Calculations on KNa2ErI6 [C2] with r2SCAN+rVV10, with faces that a learned potential relaxed and DFT didn't yield an E_form of a 5 nm particle from MLFF-relaxed slabs not re-relaxed in DFT of -1.483 eV atom⁻¹.